Pd2RuMo3Si3 [No. 156]
functional: PET-OMat-S (machine-learned potential)
conventional cell volume: 150.8 Å³
number of atoms in the cell: 9
volume per atom: 16.75 Å³

Lu17Al6RuO36 [P1]
functional: r2SCAN
conventional cell volume (60 atoms): 739.2 Å³

Nb3TiS8 [No. 164]
functional: rev-vdW-DF2
conventional cell volume: 227.0 Å³
number of formula units Z: 1
volume per atom: 18.92 Å³

LiMnCoSb [F-43m]
functional: r2SCAN
conventional cell volume: 219.5 Å³
number of atoms in the cell: 16

PdCs2C2 [No. 164]
functional: PBEsol
conventional cell volume: 140.8 Å³
number of atoms in the cell: 5

Al3AuHf2 [No. 166]
functional: r2SCAN
conventional cell volume (hexagonal axes): 310.3 Å³
number of atoms in the cell: 18
volume per atom: 17.24 Å³

HfBaSb2 [No. 166]
functional: r2SCAN
conventional cell volume (hexagonal axes, 12 atoms): 387.4 Å³
volume per atom: 32.28 Å³

sulfur [No. 154]
functional: LDA
conventional cell volume (3 atoms): 62.26 Å³

NbAcON2 [No. 99]
functional: r2SCAN
conventional cell volume (5 atoms): 70.00 Å³

NbAgNa2S4 [No. 121]
functional: r2SCAN
conventional cell volume: 344.3 Å³
number of formula units Z: 2
volume per atom: 21.52 Å³

K2CaTe2O6 [No. 166]
functional: r2SCAN
conventional cell volume (hexagonal axes): 607.5 Å³
number of atoms in the cell: 33

Hf18Si19 [No. 51]
functional: r2SCAN
conventional cell volume: 1257 Å³
number of formula units Z: 2

In3AuPt4Sr2 [No. 115]
functional: r2SCAN
conventional cell volume (Z = 1): 223.9 Å³
volume per atom: 22.39 Å³

Ir3Ge2Te [No. 62]
functional: r2SCAN+rVV10
conventional cell volume: 403.7 Å³
number of formula units Z: 4
volume per atom: 16.82 Å³

NbSeF2 [No. 74]
functional: r2SCAN+rVV10
conventional cell volume (64 atoms): 1236 Å³
volume per atom: 19.32 Å³

MgCu2-type lanthanum dialuminide
functional: vdW-DF2
conventional cell volume: 567.1 Å³
number of formula units Z: 8

Zn3Mg2O5 [No. 160]
functional: PBE
conventional cell volume (hexagonal axes): 368.0 Å³
number of formula units Z: 3

Pt2I3Cl [No. 4]
functional: r2SCAN
conventional cell volume: 394.8 Å³
number of formula units Z: 2

GaZn2AgS4 [No. 5]
functional: MACE-MPA-0 (machine-learned potential)
conventional cell volume (Z = 2): 339.7 Å³

thallium indium diselenide [No. 166]
functional: r2SCAN
conventional cell volume (hexagonal axes): 327.1 Å³
number of atoms in the cell: 12
volume per atom: 27.26 Å³

AlY3O6 [No. 148]
functional: r2SCAN
conventional cell volume (hexagonal axes, 60 atoms): 783.0 Å³
volume per atom: 13.05 Å³

ZnFe5Mn2 [No. 139]
functional: MACE-MPA-0 (machine-learned potential)
conventional cell volume: 185.2 Å³
number of formula units Z: 2

PtZnO2 [No. 7]
functional: r2SCAN
conventional cell volume (Z = 6): 289.0 Å³

Bi2GeO5 [No. 36]
functional: HSE06
conventional cell volume: 475.8 Å³
number of atoms in the cell: 32

FeSr2SbO6 [No. 12]
functional: r2SCAN+rVV10
conventional cell volume: 247.4 Å³
number of formula units Z: 2

BaZrO3 [P21/m]
functional: r2SCAN
conventional cell volume: 219.1 Å³
number of formula units Z: 2

cubic potassium hexachlorostannate
functional: r2SCAN+rVV10
conventional cell volume: 964.8 Å³
number of atoms in the cell: 36

Cr2PSi [No. 187]
functional: PBE
conventional cell volume: 49.42 Å³
number of formula units Z: 1

Cd4Se3O [No. 215]
functional: PBEsol+D3
conventional cell volume: 190.9 Å³
number of formula units Z: 1

CaK2SiO4 [No. 29]
functional: r2SCAN
conventional cell volume (64 atoms): 1040 Å³

BaMgZrSe4 [P4/nbm]
functional: r2SCAN
conventional cell volume (Z = 2): 456.4 Å³

Sr2U2O7 [Imma]
functional: r2SCAN+U
conventional cell volume (Z = 4): 710.2 Å³